## SrPd2Al3 (Cmcm)
r2SCAN results
avg. Bader charge (Sr): 1.33 e
avg. Bader charge (Pd): -2.28 e
avg. Bader charge (Al): 1.08 e